Simulation summary

compound	space group	theory	result
SbBN2	R3	PBE+D3(BJ)	unit cell volume (hexagonal axes) 554.3 Å³; number of atoms in the cell 36
Ca2AgAlS4	I-42m	r2SCAN+D3(BJ)	volume of the conventional unit cell 408.5 Å³; number of formula units Z 2
YTi3N5	Pbcm	DFT (r2SCAN)	volume of the unit cell 385.9 Å³; number of atoms in the cell 36
ordered Mg0.5Zn0.5O	P3m1	DFT (PBE)	volume of the unit cell (4 atoms) 49.11 Å³
InBP2	R3m	DFT (PBEsol)	unit-cell volume (hexagonal axes, Z = 3) 214.0 Å³
SrAu4ZnIn	I-4m2	SevenNet-l3i5 (machine-learned potential)	unit cell volume 294.6 Å³; number of atoms in the cell 14
Co6CuNi5	Immm	MACE-MPA-0 (machine-learned potential)	volume of the unit cell (24 atoms) 265.1 Å³; volume per atom 11.05 Å³
AgSnTeSe	R3m	DFT (PBE)	unit cell volume (hexagonal axes) 310.5 Å³; number of formula units Z 3
LiTlCaO3	P2_1/m	DFT (r2SCAN)	cell volume (Z = 2) 153.6 Å³
Sn3S4Se2	C2/m	PET-MAD-S 1.6+D3(BJ) (machine-learned potential)	unit cell volume 432.8 Å³; number of atoms in the cell 18
BaScAgTe3	Cmcm	DFT (r2SCAN)	cell volume 744.1 Å³; number of formula units Z 4
TaWTiC3	R3	HSE12s	unit cell volume (hexagonal axes, Z = 3) 192.9 Å³